DFT results

formula; symmetry; theory; result
HgZnS2; P21/m; r2SCAN+rVV10; "unit cell volume 185.6 Å³; number of formula units Z 2; volume per atom 23.20 Å³"
InV2O6; C2/m; r2SCAN; unit cell volume (Z = 2) 205.7 Å³
Ba4SiGeO8; Pm; r2SCAN; unit cell volume (14 atoms) 247.3 Å³
InCsBr2; C2/c; optPBE-vdW; "unit cell volume 697.6 Å³; number of formula units Z 4"
MgCaSrAs2; Cmc21; r2SCAN+rVV10; unit cell volume (20 atoms) 524.8 Å³
kravtsovite (Ag2PdS); -; r2SCAN; "unit cell volume 277.9 Å³; number of formula units Z 4"
Nb2HfSi2; P4/mbm; r2SCAN; unit cell volume (10 atoms) 164.0 Å³
CuAgSrSi2; I-4m2; LDA; unit cell volume (Z = 2) 177.9 Å³